Calculated properties

With r²SCAN, we obtain for Sc5MgRu6 in Immm a states at the Fermi level of 0.97 per eV per atom.
With r²SCAN with HSE06 band edges, we obtain for interstitial H in BaLa2Sc2O7 in P42/mnm (in the growth that favours it most) a formation energy with Fermi level in mid gap of 0.84 eV.
With r²SCAN, we obtain for VMoNi4 in C2/m a quadrupole coupling size (Mo) of 2.58 MHz and a highest NQR line (Mo) of 0.707 MHz.
Calculations on ordered ZnTe0.5Se0.5 in P-4m2 with r²SCAN+rVV10 yield a density of 5.56 g/cm³, an energy above competing phases of 25 meV/atom and a cohesive energy of 2.80 eV/atom.